Computed values

Nb6W5Al (Immm)
functional: DFT (r2SCAN)
absorptive part of the interband relative permittivity at 0.5 eV: 81
absorptive part of the interband relative permittivity at 0.75 eV: 69
absorptive part of the interband relative permittivity at 1 eV: 51
absorptive part of the interband relative permittivity at 1.25 eV: 45
absorptive part of the interband relative permittivity at 1.5 eV: 40
absorptive part of the interband relative permittivity at 2 eV: 28

ZrBi4 (I-42m)
functional: r²SCAN+rVV10
absorptive part of the interband relative permittivity at 0.5 eV: 57
absorptive part of the interband relative permittivity at 0.75 eV: 54
absorptive part of the interband relative permittivity at 1 eV: 41
absorptive part of the interband relative permittivity at 1.25 eV: 43
absorptive part of the interband relative permittivity at 1.5 eV: 36
absorptive part of the interband relative permittivity at 2 eV: 26